Task: estimate the r2SCAN+U+rVV10 result for VCdNaCl6 (P-31c).
Answer: electron effective mass 11.00 mₑ